Calculated properties

- Zn2AlO2N in Cmc21, temperature: 300, grain: 20, mass of: Al, mass: 65.4: Boltzmann equation in r2SCAN, with Al's mass set to 65.4 wave-like tunneling fraction of the lattice thermal conductivity at 300 K from the Boltzmann transport equation in r2SCAN with the mass of one element altered 1.00 %, Γ_4ph/Γ_total of heat-carrying phonons at 300 K (r2SCAN, BTE, mass of one element changed) 7.0 %, phonon mean free path at 50% cumulative lattice thermal conductivity at 300 K (BTE, r2SCAN, one element's mass changed) 211.1 nm, lattice thermal conductivity along the a axis at 300 K from the Boltzmann transport equation in r2SCAN with the atomic mass of one element changed 27.63 W/m-K, b-direction κph at 300 K from the Peierls–Boltzmann equation at the r²SCAN level, with one element assigned a different atomic mass 31.52 W/m-K, lattice thermal conductivity along the c axis at 300 K (BTE, r2SCAN, one element's mass modified) 33.25 W/m-K
- LuScH2O2 in P-4m2, no. 115, temperature: 300, grain: 20, mass of: Sc, mass: 175.0: Boltzmann equation in r2SCAN, with Sc's mass set to 175 wave-like tunneling fraction of the lattice thermal conductivity at 300 K from the Boltzmann transport equation in r2SCAN with the mass of one element altered 1.00 %, Γ_4ph/Γ_total of heat-carrying phonons at 300 K (r2SCAN, BTE, mass of one element changed) 7.0 %, phonon mean free path at 50% cumulative lattice thermal conductivity at 300 K (BTE, r2SCAN, one element's mass changed) 45.7 nm, lattice thermal conductivity along the a axis at 300 K from the Boltzmann transport equation in r2SCAN with the atomic mass of one element changed 14.08 W/m-K, b-direction κph at 300 K from the Peierls–Boltzmann equation at the r²SCAN level, with one element assigned a different atomic mass 14.08 W/m-K, lattice thermal conductivity along the c axis at 300 K (BTE, r2SCAN, one element's mass modified) 12.22 W/m-K